Computed values

[r2SCAN] BaAg3P (P63/mmc): volume = 24.7 Å3/atom